We ran r²SCAN on Sc5TiAl4 (P4/mmm) and found that its N_3d(EF) of Sc in states/(eV·Sc atom) is 0.61, its N_3d(EF) of Ti in states/(eV·Ti atom) is 0.59 and its N_3p(EF) of Al in states/(eV·Al atom) is 0.16. We ran HSE on ordered AlSb0.125P0.875 (#156) and found that its calculated band-gap energy is 1.96 eV. We ran r²SCAN on a (107)-oriented surface of Ti-V-Tc compound TiV2Tc2 (#139) and found that its WF is 4.38 eV. When La2CoRuO8 (lanthanum cobalt ruthenium oxide) (#2) is calculated with r²SCAN+U shifted to the HSE06 gap, the refractive index n (λ → ∞) is 3.14, the ε∞ is 9.85, the refractive index n (λ = 589 nm) is 3.70, the static electronic birefringence is 0.678, the refractive-index anisotropy at 589 nm is 1.110 and the threshold energy for direct absorption of 1 per micrometer is 1.18 eV. We ran r²SCAN on Li3Cu3Ta2S8 (I222) and found that its r2SCAN gap without SOC is 2.34 eV. We ran r²SCAN on the Hf-Ni-Pd-Sn compound HfNiPdSn (#216) and found that its calculated band-gap energy is 0.00 eV. In experiments on V2O5 (Pmmn), the thermal conductivity is 4.4 W/(m K) (298 K). When vanadium pentoxide (V2O5) (#12) (temperature: 300) is calculated with Boltzmann equation in PET-MAD, on a structure that the potential relaxed and DFT didn't, the mean LTC at 300 K (phonon Boltzmann equation, machine-learned force field) is 4.54 W m⁻¹ K⁻¹, the largest eigenvalue of the κl tensor at 300 K (MLIP + BTE) is 7.03 W m⁻¹ K⁻¹, the lattice thermal conductivity along the least conductive direction at 300 K (BTE, machine-learned potential) is 1.95 W m⁻¹ K⁻¹, the highest-to-lowest directional ratio of lattice thermal conductivity κl at 300 K obtained by solving the BTE with a machine learning potential (MLP) is 3.60, the κL,avg (300 K, isotopically pure, BTE, MLIP) is 4.55 W m⁻¹ K⁻¹ and the mean relative phonon linewidth at 300 K (BTE, machine-learning potential) is 3.69 %. We ran r²SCAN+rVV10 on AgTe2Se (I4/mmm) and found that its visible light transmission (VLT) through a 10 nm film is 48 %, its width of the hyperbolic region is 0.00 eV and its average interband contribution to Im(ε) in the 800–2500 nm range is 48. We ran r²SCAN on the Mn-Cu-Zn compound MnCuZn2 (#123) and found that its absorption cross section per unit volume of a small sphere in water from 400 to 700 nm is 22 μm²/μm³ and its absorption cross section per unit volume of a small sphere in water from 700 to 1350 nm is 3.3 μm²/μm³. When free carriers (electrons) in NbAgTeO6 (#163) is calculated with r²SCAN+SOC (remark: The undoped crystal's own electrons and holes change the coefficient by 10 μV/K or more up to 10¹⁹ per cm³ at 900 K, and the second set's often at heavier doping and lower temperature too. Those values hang on the gap, and on giving electrons and holes the same relaxation time. r2SCAN usually makes a gap too narrow. HSE06 gives these bands a gap of 1.99 eV), the maximum power factor divided by relaxation time at 300 K is 8.2 ×10¹⁰ W/(m K² s), the maximum power factor divided by relaxation time at 600 K is 19 ×10¹⁰ W/(m K² s) and the maximum power factor divided by relaxation time at 900 K is 27 ×10¹⁰ W/(m K² s). We ran r²SCAN on the Sr-Pd-Pt compound Sr2Pd2Pt (#71) and found that its shear modulus is 28.4 GPa, its E-modulus is 75.7 GPa, its Poisson ratio (ν) is 0.33, its crystal density is 8.38 g/cm^3, its bulk modulus is 73.4 GPa and its universal elastic anisotropy (AU) is 1.4. We ran r²SCAN+SOC on the Ti-V-Mo compound Ti2VMo (#216) and found that its μ_orb of V (spins ∥ a) is -0.024 μB and its μ_orb of Mo (spins ∥ a) is -0.004 μB. When Tl2CuNiCl6 (thallium copper nickel chloride) (#139) is calculated with r²SCAN+U, the electron effective mass in the ab plane is 2.1 m_e and the effective mass of electrons along the crystallographic c axis is 8.7 m_e. We ran r²SCAN on the Fe-Hf-Sn compound Fe2HfSn (#225) and found that its fractional change in magnetic moment per fractional change in volume is 1.61 and its bulk modulus is 130 GPa. We ran r²SCAN+rVV10 on P21/m TaSe3 (10-2) on an I-42d ZnSnP2 (110) substrate (remark: this method failed a lab check: work of separation) and found that its work of separation is 0.20 J/m². When Ti4O5 (titanium oxide) (#87) (-1% biaxial strain in the (001) plane) is calculated with r²SCAN, the cell volume per atom is 9.9 Å3/atom. We ran r²SCAN on Ge2MoN4 (#74) and found that its crystal density is 6.69 g/cm^3, its ΔE vs. competing phases is 288 meV per atom, its cohesive energy (E_coh) is 4.71 eV atom⁻¹ and its Fermi-level density of states is 0.32 per eV per atom. When F on Se's site in PdGeSeS2 (C2/m) is calculated with HSE, the (+1/0) charge transition level above the VBM is 1.22 eV, the (+1/0) charge transition level below the CBM is 0.82 eV, the (0/-1) charge transition level above the VBM is 1.66 eV and the (0/-1) charge transition level below the CBM is 0.38 eV. When Vac_{O} in orthorhombic perovskite strontium zirconate (#62) (site 4c at 0.48 0.25 0.57) is calculated with r²SCAN with HSE06 band edges (remark: further charges may be stable), the E_ZPL (hole capture, initial charge +1) is 3.60 eV, the mean phonon energy of the q → q + 1 hole-capture transition with q = +1 is 53 meV and the free-to-bound emission peak (radiative hole capture, initial q = +1) is 2.52 eV. When nickel carbide (Ni3C) (#167) is calculated with HSE, the lowest optical phonon frequency at Γ (imaginary shown as negative) is 137.8 cm⁻¹. When free carriers (electrons) in WO5Se (#9) is calculated with r²SCAN+SOC, the 900 K Seebeck coefficient when doped to 1e+18 carriers per cubic centimeter is -817 uV/K, the 900 K Seebeck coefficient when doped to 1e+19 carriers per cubic centimeter is -618 uV/K, the 900 K Seebeck coefficient when doped to 1e+20 carriers per cubic centimeter is -419 uV/K and the 900 K Seebeck coefficient when doped to 1e+21 carriers per cubic centimeter is -216 uV/K. Experimentally, MgTi2O5 (Cmcm) has a bulk modulus of 165 GPa (karrooite, pseudobrookite type, ordered cations, isothermal, K' fixed at 4, high-pressure X-ray diffraction). When karrooite (magnesium dititanate) is calculated with r²SCAN, the bulk modulus B0 is 178 GPa. We ran SevenNet-0 (machine-learned potential) on Al4InSb3As2 (#160) and found that its lowest optical phonon frequency at Γ (imaginary shown as negative) is 33.16 cm⁻¹. We ran r²SCAN on the 193Ir Mössbauer spectrum of Y2RuIr3Ga4 (P-4m2) and found that its average isomer shift relative to Ir metal is 0.76 mm/s.